DFT results

Q: What does r²SCAN+rVV10 give for orthorhombic OsOBrCl in Imm2, #44?
A: The occupation n_3p per Cl atom is 5.3 and the normalized first moment of the occupied Cl 3p projected density of states about the VBM is -4.47 eV.

Task: estimate the DFT (r2SCAN) result for tetragonal Ga$_4$Ir$_3$Ni in I4/mmm, #139.
Answer: occupation n_4p per Ga atom 2.2 and DOS-weighted average of E − E$_F$ over occupied Ga 4p states -5.12 eV